Simulation summary

CaCrBO4 in Ccc2; PBE+U; unit cell volume (Z = 8) 776.7 Å³
IrCuAl2 in P63mc; PBEsol; conventional cell volume 115.5 Å³; number of atoms in the cell 8; volume per atom 14.44 Å³
ZrSSe in P2/m; r2SCAN+D3(BJ); conventional cell volume 145.3 Å³; number of formula units Z 2
ScRu2Ge2 in I4/mmm; PBEsol; conventional cell volume 165.8 Å³; number of atoms in the cell 10
CdPbSrO2ICl in Cm; PBEsol; volume of the unit cell 330.6 Å³; number of atoms in the cell 14; volume per atom 23.62 Å³
MoCa2SrO6 in P21/c; r2SCAN; unit-cell volume (Z = 2) 272.4 Å³
Cu2CaSiSe4 in I222; r2SCAN; unit cell volume 354.1 Å³; number of atoms in the cell 16
Fe5Y3O12 in Ia-3d; PBE; cell volume 1914 Å³; number of formula units Z 8; volume per atom 11.96 Å³
Nb2PbCaO6 in P4/mmm; PBEsol; cell volume V 129.0 Å³; number of atoms in the cell 10; volume per atom 12.90 Å³
Co3NiB2 in Fmm2; PET-OMat-S (machine-learned potential); unit cell volume (Z = 4) 207.8 Å³; volume per atom 8.659 Å³
ZrPbO4 in P2/c; r2SCANh; unit-cell volume (12 atoms) 155.8 Å³
SnTe2 in P63mc; SCAN+rVV10 (remark: doubtful: it relaxed to a cell whose proportions differ from the given one's by over 8%); unit cell volume (Z = 2) 184.0 Å³
V3Li2O7 in P1; r2SCAN; unit cell volume (Z = 1) 123.1 Å³
Ta5P6 in P63/mcm; PBE; volume of the conventional unit cell 372.0 Å³; number of atoms in the cell 22
CdCu2SiSe2Te2 in C2; PBEsol; unit cell volume 391.7 Å³; number of atoms in the cell 16
ordered Ga0.5Sc0.5N in P-3m1; r2SCAN+rVV10; unit cell volume (8 atoms) 97.45 Å³
AuAgI4 in C2/m; r2SCAN+D3(BJ); unit cell volume 455.2 Å³; number of atoms in the cell 12
Bi2O3 in P-421c; PBEsol; cell volume (Z = 4) 337.2 Å³
CdK2RbCl5 in Immm; r2SCAN+rVV10; cell volume 544.5 Å³; number of atoms in the cell 18; volume per atom 30.25 Å³
Pt5AgTa2 in P4/mmm; BEEF-vdW; unit cell volume (Z = 1) 129.9 Å³
MgVF5 in C2/c; HSE06; unit cell volume 337.8 Å³; number of atoms in the cell 28; volume per atom 12.06 Å³
InBNSb in R3m; PBEsol; conventional cell volume (hexagonal axes) 204.9 Å³; number of atoms in the cell 12
brunogeierite (Fe2GeO4); RPBE; unit cell volume 622.2 Å³; number of atoms in the cell 56; volume per atom 11.11 Å³
InGaO3 in R-3; r2SCAN; unit cell volume (hexagonal axes, Z = 6) 335.8 Å³
quadruple perovskite Ru4Cu3NaO12; r2SCAN; unit-cell volume 402.0 Å³; number of atoms in the cell 40
ZnPdY2O6 in R-3; r2SCAN+rVV10; volume of the unit cell (hexagonal axes, 30 atoms) 343.0 Å³
chalcopyrite ZnSiN2; SevenNet-l3i5 (machine-learned potential); cell volume (16 atoms) 168.1 Å³
In2Ga2P2SbAs in P1; PBEsol; unit-cell volume 405.7 Å³; number of formula units Z 2
Co in Fm-3m; SCAN; unit cell volume 42.85 Å³; number of atoms in the cell 4
AlPtNiRu in F-43m; SOGGA; conventional cell volume 211.3 Å³; number of formula units Z 4
AlFeNaH6 in P312; r2SCAN; volume of the conventional unit cell (Z = 1) 79.44 Å³
Al2ZnY4Li in R-3m; r2SCAN; volume of the conventional unit cell (hexagonal axes) 571.4 Å³; number of formula units Z 3; volume per atom 23.81 Å³